Computed values

With GGA-PBE, we obtain for cubic aluminum arsenide a unit cell volume of 188.7 Å³, a number of formula units Z of 4 and a volume per atom of 23.59 Å³.
Calculations on PdSrGe₃ (I4mm, no. 107) with r2SCAN+rVV10 yield a cell volume V of 204.1 Å³, a number of atoms in the cell of 10 and a volume per atom of 20.41 Å³.
Calculations on CdInGaSiO6 (R3) with r²SCAN yield a cell volume (hexagonal axes) of 321.3 Å³ and a number of formula units Z of 3.
With r²SCAN, we obtain for magnesium metagermanate (MgGeO₃) (R32, no. 155) a unit cell volume (hexagonal axes, 30 atoms) of 288.0 Å³.
With r2SCAN+rVV10, we obtain for PtMgTe₂Br₂ (P3̄m1, no. 164) a cell volume V (Z = 1) of 168.1 Å³.
With HSEsol, we obtain for Sn₄CdTe₅ (I4/mmm, no. 139) a unit cell volume (20 atoms) of 603.3 Å³ and a volume per atom of 30.17 Å³.
With r²SCAN, we obtain for HfCaGe₂S₆ (R3, no. 146) a unit cell volume (hexagonal axes, Z = 3) of 723.6 Å³.
With LDA, we obtain for 6H-lead iodide a cell volume V (9 atoms) of 351.6 Å³.
With GGA-PBE, we obtain for NaHg (Fd-3m) a unit cell volume of 408.6 Å³, a number of formula units Z of 8 and a volume per atom of 25.54 Å³.
With r²SCAN, we obtain for InGaPBi (Cc) a unit cell volume (Z = 4) of 451.4 Å³.
With r2SCAN+U, we obtain for vanadyl arsenate (VO(AsO₄)) (Cc, no. 9) a conventional cell volume (Z = 4) of 350.0 Å³.
Calculations on hafnium monosilicide (HfSi) (Cmcm, no. 63) with r2SCAN+SOC yield a cell volume V of 134.7 Å³ and a number of atoms in the cell of 8.
Calculations on MnAl2PbO6 (R3) with GGA-PBEsol (remark: not the ground state) yield a volume of the unit cell (hexagonal axes) of 307.3 Å³ and a number of formula units Z of 3.
Calculations on Cd4Te2SeS (P-42m) with GGA-PBE yield a conventional cell volume of 258.8 Å³ and a number of atoms in the cell of 8.
With BEEF-vdW, we obtain for AlZn₂Ni₂ (I4/mmm, no. 139) a unit cell volume of 127.9 Å³ and a number of formula units Z of 2.
With r²SCAN, we obtain for AlCo₂Zr (Pm3̄m, no. 221) a unit cell volume (16 atoms) of 224.0 Å³.